{"compound": "SbSe3Ti", "space_group": "Pnma", "method": "r²SCAN+rVV10", "remark": "the magnetic order is undecided", "total magnetic moment [μB/formula unit]": 1.0}
{"compound": "RbKAgSeCl", "space_group": "P63mc", "method": "r²SCAN+rVV10", "total magnetic moment [μB/formula unit]": 0.00}
{"compound": "KO4RbW", "space_group": "C2/m", "method": "PBEsol", "total magnetic moment [μB/formula unit]": 0.00}
{"compound": "β-GaHO2", "method": "r2SCAN", "total magnetic moment [μB/formula unit]": 0.00}
{"compound": "Ba3Ru8O24", "space_group": "P2/m", "method": "r2SCAN", "total magnetic moment [μB/formula unit]": 0.00}
{"compound": "NpP", "space_group": "Fm-3m", "method": "r2SCAN", "total magnetic moment [μB/formula unit]": 3.9}
{"compound": "Ag3SeI", "space_group": "Cc", "method": "PBE", "total magnetic moment [μB/formula unit]": 0.00}
{"compound": "Mn4Pb3Sc4Si", "space_group": "I4mm", "method": "PBEsol", "remark": "another spin order may be lower", "total magnetic moment [μB/formula unit]": 9.27}
{"compound": "CsRb3PtH4", "space_group": "I4mm", "method": "r²SCAN+rVV10", "total magnetic moment [μB/formula unit]": 0.00}
{"compound": "AgTi", "space_group": "Fd-3m", "method": "rev-vdW-DF2", "remark": "another spin order may be lower", "total magnetic moment [μB/formula unit]": 1.30}
{"compound": "CrHfN3Zr", "space_group": "I4mm", "method": "WC", "remark": "another spin order may be lower", "total magnetic moment [μB/formula unit]": 2.72}
{"compound": "NaAuTe", "space_group": "Pmma", "method": "rev-vdW-DF2", "total magnetic moment [μB/formula unit]": 0.00}
{"compound": "Fe3Mn2Ni7", "space_group": "Pmmm", "method": "PBE", "remark": "another spin order may be lower", "total magnetic moment [μB/formula unit]": 18.99}
{"compound": "As2BeZr6", "space_group": "P-62m", "method": "r2SCAN", "total magnetic moment [μB/formula unit]": 0.00}
{"compound": "Cu2EuSi2", "space_group": "I4/mmm", "method": "r2SCAN", "total magnetic moment [μB/formula unit]": 0.00}
{"compound": "Na2CN2", "space_group": "C2/m", "method": "r²SCAN+rVV10", "total magnetic moment [μB/formula unit]": 0.00}
{"compound": "AcAu2", "space_group": "I4/mmm", "method": "r2SCAN", "total magnetic moment [μB/formula unit]": 0.00}
{"compound": "AlO16Sc3Ta4", "space_group": "P-1", "method": "r²SCANh", "total magnetic moment [μB/formula unit]": 0.00}
{"compound": "Se5Sn2Sr", "space_group": "Cmcm", "method": "r²SCAN+rVV10", "total magnetic moment [μB/formula unit]": 0.00}
{"compound": "NaPd3Si2", "space_group": "Imm2", "method": "r2SCAN", "total magnetic moment [μB/formula unit]": 0.00}
{"compound": "AlNbO3", "space_group": "P2/c", "method": "r2SCAN", "total magnetic moment [μB/formula unit]": 0.00}
{"compound": "AsGeHf", "space_group": "P4/nmm", "method": "r2SCAN", "total magnetic moment [μB/formula unit]": 0.00}
{"compound": "Co3Fe2Mn3", "space_group": "Pmm2", "method": "SOGGA", "remark": "doubtful", "total magnetic moment [μB/formula unit]": 0.00}
{"compound": "CuF6FeMg", "space_group": "P321", "method": "PBE+U", "remark": "another spin order may be lower", "total magnetic moment [μB/formula unit]": 5.00}